a-Si0.92B0.08O0.107N1.235 / r2SCAN with HSE06's shift (remark: a learned potential made the glass) / calculated Eg (Tauc): 4.349 eV / n (λ = 633 nm): 1.997